At the r2SCAN+rVV10 level, Ag₂BaCl₆Rb₂ (space group C2/m, no. 12) shows a chlorine 3p occupation number per atom of 5.7 and a barycentre of the filled part of the Cl 3p band referenced to the valence band edge Ev of -1.98 eV.
At the r2SCAN level, Li4SrBr6 (space group Cmcm) shows a bromine 4p occupation number per atom of 5.7 and a barycentre of the filled part of the Br 4p band referenced to the valence band edge Ev of -1.28 eV.
According to r2SCAN, Cr₂O₈SrTl₂ (space group R3̄m, no. 166) has an oxygen 2p occupation number per atom of 4.7 and a barycentre of the filled part of the O 2p band referenced to the valence band edge Ev of -2.29 eV.
According to r2SCAN, Ag₄Al₂La₃ (space group C2/m, no. 12) has an aluminum 3p occupation number per atom of 2.4 and a mean energy of the filled aluminum 3p states measured from the Fermi level of -1.86 eV.
According to r2SCAN, Cu3Au3Zn8 (space group P-1) has a copper 3d occupation number per atom of 9.8, a mean energy of the filled copper 3d states measured from the Fermi level of -3.10 eV, a gold 5d occupation number per atom of 9.8, a mean energy of the filled gold 5d states measured from the Fermi level of -5.00 eV, a zinc 3d occupation number per atom of 10 and a mean energy of the filled zinc 3d states measured from the Fermi level of -7.75 eV.
At the r2SCAN+rVV10 level, K6Br2Cl3F (space group C2/m) shows a potassium 3p occupation number per atom of 6.0, a barycentre of the filled part of the K 3p band referenced to the valence band edge Ev of -11.27 eV, a bromine 4p occupation number per atom of 5.8, a barycentre of the filled part of the Br 4p band referenced to the valence band edge Ev of -0.46 eV, a chlorine 3p occupation number per atom of 5.8 and a barycentre of the filled part of the Cl 3p band referenced to the valence band edge Ev of -0.83 eV.
According to r2SCAN, Y6GeS4 (space group Cmcm) has an yttrium 4d occupation number per atom of 2.1, a germanium 4s occupation number per atom of 1.4, a mean energy of the filled germanium 4s states measured from the Fermi level of -8.50 eV, a germanium 4p occupation number per atom of 3.3, a mean energy of the filled germanium 4p states measured from the Fermi level of -2.28 eV and a sulfur 3p occupation number per atom of 4.6.
According to r2SCAN, FeNiRh₄ (space group Pmmm, no. 47) has an iron 3d occupation number per atom of 6.5, a mean energy of the filled iron 3d states measured from the Fermi level of -3.52 eV, a nickel 3d occupation number per atom of 8.7, a mean energy of the filled nickel 3d states measured from the Fermi level of -1.92 eV, a rhodium 4d occupation number per atom of 8.2 and a mean energy of the filled rhodium 4d states measured from the Fermi level of -3.08 eV.
At the r2SCAN+rVV10 level, AtH₃LiN (space group P2₁, no. 4) shows a nitrogen 2p occupation number per atom of 4.4, a barycentre of the filled part of the N 2p band referenced to the valence band edge Ev of -4.91 eV, a hydrogen 1s occupation number per atom of 0.5, a barycentre of the filled part of the H 1s band referenced to the valence band edge Ev of -6.47 eV, an astatine 6p occupation number per atom of 5.7 and a barycentre of the filled part of the At 6p band referenced to the valence band edge Ev of -0.71 eV.
At the r2SCAN level, Ge₄La₂MnRh₃ (space group P4̄m2, no. 115) shows a rhodium 4d occupation number per atom of 8.3, a mean energy of the filled rhodium 4d states measured from the Fermi level of -2.92 eV, a germanium 4s occupation number per atom of 1.3, a mean energy of the filled germanium 4s states measured from the Fermi level of -9.24 eV, a germanium 4p occupation number per atom of 2.8 and a mean energy of the filled germanium 4p states measured from the Fermi level of -3.36 eV.
According to r2SCAN+rVV10, CeI₇Tl₃ (space group Cm, no. 8) has an iodine 5p occupation number per atom of 5.2 and a barycentre of the filled part of the I 5p band referenced to the valence band edge Ev of -1.70 eV.
At the r2SCAN+U level, Ag₂MnO₄Zn (space group P2/m, no. 10) shows an oxygen 2p occupation number per atom of 5.1 and a barycentre of the filled part of the O 2p band referenced to the valence band edge Ev of -3.90 eV.
According to r2SCAN+rVV10, AcCl₁₈KNb₆ (space group R3, no. 146) has a potassium 3p occupation number per atom of 6.0, a barycentre of the filled part of the K 3p band referenced to the valence band edge Ev of -14.22 eV, an actinium 6d occupation number per atom of 1.5, an actinium 5f occupation number per atom of 0.4, a barycentre of the filled part of the Ac 5f band referenced to the valence band edge Ev of -3.59 eV and a niobium 4d occupation number per atom of 3.8.
At the r2SCAN level, GaIr₂Y₂ (space group Immm, no. 71) shows a gallium 4p occupation number per atom of 2.3 and a mean energy of the filled gallium 4p states measured from the Fermi level of -3.44 eV.
According to r2SCAN+rVV10, AsCaSb (space group Cmcm, no. 63) has an arsenic 4p occupation number per atom of 3.9 and a mean energy of the filled arsenic 4p states measured from the Fermi level of -3.13 eV.
According to r2SCAN+rVV10, InP₂RbSe₇ (space group C2, no. 5) has a selenium 4p occupation number per atom of 4.4 and a barycentre of the filled part of the Se 4p band referenced to the valence band edge Ev of -2.31 eV.